According to DFT (r2SCAN), Ti$_{2}$N (P$\bar{3}$m1) (remark: the magnetic order is undecided) has a net magnetic moment of 0.4 μB/formula unit.

At the r²SCAN+rVV10 level, InAlSnO$_{5}$ (Pbam) shows a net magnetic moment of 0.00 μB/formula unit.

According to mBEEF, Ag$_{2}$MnSnS$_{4}$ (I$\bar{4}$) has a net magnetic moment of 0.00 μB/formula unit.

At the DFT (r2SCAN) level, SmHS (P-6m2) (remark: 4f moments left out) shows a net magnetic moment of 0.00 μB/formula unit.

According to DFT (r2SCAN), Sr$_{2}$In$_{7}$ (P$\bar{3}$m1) has a net magnetic moment of 0.00 μB/formula unit.

At the r²SCAN+U level, Tl$_{2}$Mn$_{3}$F$_{12}$ (R$\bar{3}$m) (remark: the magnetic order is undecided) shows a net magnetic moment of 11.00 μB/formula unit.

According to PBE+U, thiospinel CuV$_{2}$S$_{4}$ has a net magnetic moment of 3.14 μB/formula unit.

According to PBEsol+SOC, half-Heusler HoAuPb (remark: other calculations of this phase find no net moment) has a net magnetic moment of 3.55 μB/formula unit.

At the r²SCAN+U+rVV10 level, FeNbO$_{2}$F$_{4}$ (P2$_{1}$/c) shows a net magnetic moment of 0.00 μB/formula unit.

At the r²SCAN+rVV10 level, Ag$_{2}$SiP$_{2}$ (I$\bar{4}$2d) shows a net magnetic moment of 0.00 μB/formula unit.

According to r²SCAN+U, FeAl$_{7}$(BAs$_{4}$O$_{16}$)(AsO$_{4}$)$_{5}$ (C2) (remark: the magnetic order is undecided) has a net magnetic moment of 5.00 μB/formula unit.

According to DFT (PBE), ThGeS (I4/mmm) has a net magnetic moment of 0.00 μB/formula unit.

According to DFT-LDA, Pu$_{2}$Co (P$\bar{6}$2m) (remark: another spin order may be lower) has a net magnetic moment of 10.25 μB/formula unit.

According to r²SCAN+U, Tl$_{2}$MoF$_{5}$ (C2/c) has a net magnetic moment of 0.00 μB/formula unit.

At the DFT (r2SCAN) level, rocksalt CoO (remark: not the ground state) shows a net magnetic moment of 3.0 μB/formula unit.

According to DFT (r2SCAN), double perovskite La$_{2}$MgGeO$_{6}$ has a net magnetic moment of 0.00 μB/formula unit.

According to DFT (r2SCAN), Th$_{3}$C (Immm) has a net magnetic moment of 0.00 μB/formula unit.

According to DFT (r2SCAN), H$_{3}$PO$_{4}$ (R3) has a net magnetic moment of 0.00 μB/formula unit.

At the DFT (r2SCAN) level, SC16 GaAs (Pa$\bar{3}$) shows a net magnetic moment of 0.00 μB/formula unit.

At the r²SCANh level, Sr$_{2}$Ga$_{2}$O$_{5}$ (Pbca) shows a net magnetic moment of 0.00 μB/formula unit.

According to DFT (r2SCAN), SiBC$_{2}$ (P$\bar{4}$m2) has a net magnetic moment of 0.00 μB/formula unit.

According to DFT (r2SCAN), Zr$_{3}$H$_{2}$ (Immm) has a net magnetic moment of 0.00 μB/formula unit.

At the DFT (r2SCAN) level, Y$_{12}$Ni$_{6}$Te (Im$\bar{3}$) shows a net magnetic moment of 0.00 μB/formula unit.

At the DFT (PBE) level, SrCaRuO$_{4}$ (I4mm) (remark: doubtful) shows a net magnetic moment of 0.26 μB/formula unit.

At the DFT (r2SCAN) level, Na$_{4}$CuFeF$_{8}$ (I4/mcm) (remark: another spin order may be lower) shows a net magnetic moment of 5.00 μB/formula unit.

According to DFT (r2SCAN), Ir$_{2}$B (Fm$\bar{3}$m) has a net magnetic moment of 0.00 μB/formula unit.

According to LAK, FeGaAl (P4$_{2}$/mmc) (remark: not the ground state) has a net magnetic moment of 1.61 μB/formula unit.

According to r²SCAN+U, Sr$_{2}$MnFeO$_{6}$ (P3m1) has a net magnetic moment of 4.0 μB/formula unit.

At the optB88-vdW level, hexagonal Sc3In (P63/mmc) shows a net magnetic moment of 1.42 μB/formula unit.

According to r²SCAN+rVV10, Co2HfPt2 (I4/mmm) (remark: another spin order may be lower) has a net magnetic moment of 3.62 μB/formula unit.

At the DFT (PBEsol) level, Ba2CrSbO6 (Fm-3m) (remark: other calculations of this phase find no net moment) shows a net magnetic moment of 3.0 μB/formula unit.

According to DFT (r2SCAN), SrC4O4 (P4/m) has a net magnetic moment of 0.00 μB/formula unit.